Calculated properties

LDA gives Al7N2P3As2 [Cm, #8] a cell volume (Z = 2) of 477.3 Å³.

optB86b-vdW predicts that Sn2Pb3SeTe4 [I4mm, #107] has a cell volume of 649.2 Å³ and a number of atoms in the cell of 20.